Calculated properties

crystal  symmetry  functional  remark  result
Ba3Co3(TeO6)(PO4)2  P321  r2SCAN+U  -  cell volume V 332.8 Å³; number of atoms in the cell 23
CS2  Pbcn  HSE06+D3  -  cell volume V 363.8 Å³; number of formula units Z 4
ScBiSr$_2$O$_6$  P2$_1$/c  r2SCANh  -  cell volume V (Z = 2) 273.6 Å³
AuPt  P-6m2  r²SCAN  -  cell volume V 32.77 Å³; number of atoms in the cell 2; volume per atom 16.39 Å³
pyrochlore Ru$_2$Tm$_2$O$_7$  -  r²SCAN  -  cell volume V 1015 Å³; number of formula units Z 8
Ga$_3$NaK$_2$Te$_6$  C2/m  PBEsol  -  cell volume V 698.6 Å³; number of atoms in the cell 24
MnIr  C2/m  PET-OMat-S (machine-learned potential)  -  cell volume V 53.99 Å³; number of formula units Z 2
PdFe$_3$Sb$_4$  P6$_3$/mmc  r²SCAN  -  cell volume V (Z = 2) 305.3 Å³
MoZrO$_5$  Pmn2$_1$  PBEsol  -  cell volume V 200.2 Å³; number of atoms in the cell 14
ZnLi$_2$SiSeSTe$_2$  P1  WC  -  cell volume V (Z = 1) 191.4 Å³
ZrRb$_2$Br$_6$  Fm-3m  HSE06  -  cell volume V (Z = 4) 1298 Å³; volume per atom 36.07 Å³
Ir$_6$Y$_2$B  Fm-3m  r²SCAN  -  cell volume V 552.0 Å³; number of atoms in the cell 36; volume per atom 15.33 Å³
Cu$_5$NaBr$_{12}$  P-1  r2SCAN+rVV10  -  cell volume V (Z = 1) 462.8 Å³
B$_5$N$_3$PAs  Imm2  PET-OMAD-S (machine-learned potential)  -  cell volume V 165.0 Å³; number of atoms in the cell 20; volume per atom 8.249 Å³
half-Heusler IrZrAs  -  LDA  -  cell volume V 221.4 Å³; number of formula units Z 4; volume per atom 18.45 Å³
Hg$_3$BeS$_4$  P-43m  r²SCAN  -  cell volume V 180.0 Å³; number of atoms in the cell 8
Mg$_3$CdSTe$_3$  Pmm2  MACE-MPA-0 (machine-learned potential)  -  cell volume V 256.3 Å³; number of formula units Z 1
FeLiSb  P4/nmm  r²SCAN  -  cell volume V 106.5 Å³; number of formula units Z 2
TlZn$_6$NaGe$_8$As$_{16}$  P1  r²SCAN  -  cell volume V 751.4 Å³; number of atoms in the cell 32
SnHfGe$_2$O$_8$  P2/m  SevenNet-0 (machine-learned potential)  -  cell volume V 133.9 Å³; number of formula units Z 1
ZnCuBa$_2$  R3m  rVV10  -  cell volume V (hexagonal axes, Z = 3) 442.8 Å³
CaAu5  F-43m  r2SCAN-L  -  cell volume V (24 atoms) 486.5 Å³
TlICl$_6$  R-3m  PBEsol  -  cell volume V (hexagonal axes, Z = 3) 765.6 Å³
FeMn$_5$  Cmmm  PBEsol  doubtful: two programs disagree under PBEsol  cell volume V (12 atoms) 126.9 Å³
AgSb  Pmma  r²SCAN  -  cell volume V (8 atoms) 182.6 Å³
Ti$_5$Ta$_2$  I4/mmm  rMS-RPBEl  -  cell volume V 245.1 Å³; number of atoms in the cell 14
iron(II) pyrophosphate (Fe$_2$P$_2$O$_7$)  P-1  r2SCAN+U  -  cell volume V (Z = 1) 123.3 Å³
Sc$_{15}$AuGe$_8$Se$_{32}$  C2/m  r2SCAN+rVV10  -  cell volume V (Z = 2) 2840 Å³; volume per atom 25.36 Å³
Pd$_6$RhMn  Fmmm  PBEsol  -  cell volume V 457.1 Å³; number of formula units Z 4
V$_6$Ti$_4$TlCsO$_{24}$  R-3  HSE06  -  cell volume V (hexagonal axes) 1643 Å³; number of formula units Z 3
SnHgAg$_2$S$_2$TeSe  P1  r²SCAN  -  cell volume V (8 atoms) 220.1 Å³
rutile-type calcium dibromide  P4$_2$/mnm  SevenNet-0+D3(BJ) (machine-learned potential)  -  cell volume V 199.2 Å³; number of atoms in the cell 6